Simulation summary

AlYS$_3$ [No. 148] was studied in r²SCAN, where its bulk elastic modulus equals 88 GPa. W2RhPt [P4/mmm] was studied in r²SCAN, where its bulk elastic modulus equals 320 GPa. Within r2SCAN+U, Cs2SrVO4 [P21/m] is found to have a bulk elastic modulus of 41 GPa. OsMn [No. 51] was studied in r²SCAN, where its bulk elastic modulus equals 209 GPa. Li2Al2SeS3 [C2, #5] was studied in r²SCAN, where its bulk elastic modulus equals 47 GPa. La$_5$Ge$_2$Bi$_2$ [No. 64] was studied in r2SCAN+rVV10, where its bulk elastic modulus equals 49 GPa. Within r²SCAN, NiBiO$_3$ [No. 14] is found to have a bulk elastic modulus of 137 GPa. Within r²SCAN, Mn2CoSn [Imm2] is found to have a bulk elastic modulus of 101 GPa. Within r²SCAN, SnHfSr$_2$O$_6$ [No. 225] is found to have a bulk elastic modulus of 172 GPa. Within r²SCAN, Er2FeIr3 [P63/mmc, #194] is found to have a bulk elastic modulus of 185 GPa. Within PBEsol, ZnCa$_4$ [No. 139] is found to have a bulk elastic modulus of 23 GPa. Within r²SCAN, Mg6PtAg [R-3m] is found to have a bulk elastic modulus of 66 GPa. Within r²SCAN, InGd$_3$O$_6$ [No. 148] is found to have a bulk elastic modulus of 147 GPa. La$_4$PbSe$_3$ [No. 139] was studied in r2SCAN+rVV10, where its bulk elastic modulus equals 66 GPa. Within PBEsol, PtMoZr$_2$ [No. 225] is found to have a bulk elastic modulus of 182 GPa. Ag$_3$MgCa$_2$ [No. 194] was studied in r²SCAN, where its bulk elastic modulus equals 50 GPa. Within r²SCAN, δ-HgTi$_3$ [No. 221] is found to have a bulk elastic modulus of 115 GPa. Within r²SCAN, AlGa$_2$V [No. 119] is found to have a bulk elastic modulus of 133 GPa. Ta$_3$Ti$_3$Si$_4$ [No. 38] was studied in PET-OMat-S (machine-learned potential), where its bulk elastic modulus equals 174 GPa. Within MACE-MPA-0 (machine-learned potential), CsHSe [No. 11] (remark: doubtful: it relaxed to a cell whose proportions differ from the given one's by over 8%) is found to have a bulk elastic modulus of 12 GPa. cubic Laves phase Co$_2$Nb was studied in r²SCAN, where its bulk elastic modulus equals 211 GPa. Within PBEsol, ZnBa$_2$O$_2$I$_2$ [No. 12] is found to have a bulk elastic modulus of 34 GPa. Within r²SCAN, Al$_2$CaAs$_2$O$_7$ [No. 167] is found to have a bulk elastic modulus of 78 GPa. Within r2SCAN+U, CoNiCuF$_6$ [No. 15] is found to have a bulk elastic modulus of 97 GPa.